Calculations on C$_{4}$H$_{4}$N$_{6}$ (Fdd2, orthorhombic) with r2SCAN+rVV10 yield a NN C–H separation of 1.08 Å and a first-neighbor distance r(N–N) of 1.30 Å.
Calculations on Li3Mo(PO4)2 (C2/m) with r2SCAN+U yield a NN P–O separation of 1.50 Å, a NN Li–O separation of 1.92 Å and a NN Mo–O separation of 2.12 Å.
With r2SCAN, we obtain for PuLiSe$_{2}$ (R-3m, rhombohedral) a NN Li–Se separation of 2.89 Å and a NN Pu–Se separation of 2.92 Å.
Calculations on FeCu$_{2}$Li$_{3}$O$_{6}$ (C2/m, monoclinic) with r2SCAN+U yield a NN Cu–O separation of 1.99 Å, a NN Fe–O separation of 2.02 Å and a NN Li–O separation of 2.04 Å.